Computed values

La4PbSi3O13 (P63), temperature: 300; r²SCAN; highest principal lattice thermal conductivity (LTC) at room temperature from an r2SCAN phonon BTE calculation 1.29 W m⁻¹ K⁻¹; direction-averaged phonon thermal conductivity of the isotopically pure crystal at room temperature from the Boltzmann transport equation with r2SCAN 1.11 W m⁻¹ K⁻¹; 4ph scattering rate Γ_4ph normalised by the total rate for heat-carrying modes at room temperature (BTE with r2SCAN force constants) 15.6 %; phonon mean free path at which the normalized cumulative κL reaches 0.5 (BTE with r2SCAN, T = 300 K) 13.5 nm; lattice thermal conductivity κa at room temperature from r2SCAN BTE calculations 1.01 W m⁻¹ K⁻¹; phonon thermal conductivity along b at room temperature from r²SCAN Boltzmann transport calculations 1.01 W m⁻¹ K⁻¹
Ca2SbI (R-3m); M11; calculated minimum direct band gap 6.113 eV
Ca2Y3Bi3 (P63/mcm); r2SCAN+rVV10; density ρ 6.87 g/cm^3; cohesive energy (E_coh) 4.04 eV atom⁻¹; DOS at the Fermi level 0.474 per eV per atom
Hf4InSnC2 (P-6m2); r²SCAN; shear modulus 100 GPa; E 243 GPa
CrZr6Si2 (P-62m); r²SCAN; ⟨q_Bader⟩(Zr) 0.97 e; ⟨q_Bader⟩(Cr) -1.79 e; ⟨q_Bader⟩(Si) -2.00 e
Na3CrNp2S6 (C2/m); r2SCAN shifted to the HSE06 gap; calculated blueshift of the absorption onset from the bandgap 0.27 eV; threshold energy for direct absorption of 10 per micrometer 1.26 eV; α_dir(589 nm) 9.4 per μm; photovoltaic efficiency limit of a 0.5 μm film from direct optical transitions 23.7 %
CuAg2TeSe4 (I-4); r2SCAN+rVV10; intensity reflection coefficient at 450 nm 35 %; intensity reflection coefficient at 550 nm 38 %; intensity reflection coefficient at 633 nm 43 %; intensity reflection coefficient at 650 nm 44 %
AlIn7P8(331) surface (F-43m); r2SCAN+rVV10 (remark: may be polar); γ_surf 1.1 J m⁻²
AgAuZr2 (I4/mmm), Zn_Ag, 1 out of 8; r²SCAN; energy of substitution -0.5 eV
BiIO7S (P21/c), window: 700 1400; r2SCAN+rVV10; position of the strongest Raman peak between 700 and 1400 cm⁻¹ 708 1/cm; differential Raman cross-section per unit volume of the most intense peak between 700 and 1400 cm⁻¹ 963.1 10⁻⁹ per cm and steradian; combined scattering efficiency of all Raman peaks from 700 to 1400 cm⁻¹ (longitudinal optical phonons omitted) 1841.3 10⁻⁹ per cm and steradian; integrated intensity of the strongest Raman peak between 700 and 1400 cm⁻¹ relative to the whole spectrum 28 %; ω_max(Γ) without LO-TO splitting 1161 1/cm
AlGa2 (C2/m); r²SCAN; ⟨q_Bader⟩(Ga) -0.30 e; ⟨q_Bader⟩(Al) 0.61 e
Hg3S2Te (P63mc); r²SCAN; minimum optical phonon frequency ω_min at the Γ point (imaginary modes negative) 10.94 1/cm
InRh2Y (P4/mmm); r²SCAN; volume per atom 18 Å3/atom
Nb2AlTiC4(010) surface (C2/m), 4.6 Å thick film; r2SCAN+SOC; density of states within about 0.2 eV of the Fermi energy 0.450 states/eV per atom
Ca2MgSb2 (Cmc21), at 600 K; r2SCAN+rVV10; frequency below which phonons contribute 50% of κL in 100 nm grains 45 1/cm; frequency below which phonons contribute 90% of κL in 100 nm grains 107 1/cm
GaCo5Mn4(100) surface (P4/mmm); r²SCAN; γ_surf 2.2 J m⁻²